Task: estimate the r2SCAN+rVV10 result for C$_{10}$H$_{16}$CdN$_6$NiO$_2$ in C2/c.
Answer: vibrational entropy S$_{vib}$ at T = 50 K 61 J/(mol K), vibrational entropy S$_{vib}$ at T = 100 K 158 J/(mol K), vibrational entropy S$_{vib}$ at T = 200 K 328 J/(mol K), vibrational entropy S$_{vib}$ at T = 298 K 461 J/(mol K), vibrational entropy S$_{vib}$ at T = 600 K 788 J/(mol K) and vibrational entropy S$_{vib}$ at T = 1000 K 1112 J/(mol K)

Q: What does PBEsol+DMFT give for Y$_4$PdAu$_2$Zn in R-3m?
A: The electronic specific heat coefficient C$_{el}$/T is 9.304 mJ/(mol K²).

Task: estimate the DFT-r2SCAN result for CrBe$_{12}$ in I4/mmm.
Answer: distance to the convex hull 7 meV atom⁻¹, atomization energy per atom 3.83 eV per atom, total DOS at the Fermi energy 0.19 per eV per atom, bare electronic specific heat coefficient γ 5.7 mJ/(mol K²) and calculated density 2.47 g cm⁻³
Experimentally, it has a Sommerfeld coefficient of 1.79 mJ/(mol K²) and a density of 2.437 g/cm³ (X-ray density).

Q: What does DFT-r2SCAN give for La$_4$MnGa$_{12}$ in Im-3m?
A: The distance to the convex hull is 101 meV atom⁻¹, the atomization energy per atom is 3.68 eV per atom, the total DOS at the Fermi energy is 0.40 per eV per atom, the bare electronic specific heat coefficient γ is 16.1 mJ/(mol K²) and the calculated density is 6.74 g cm⁻³.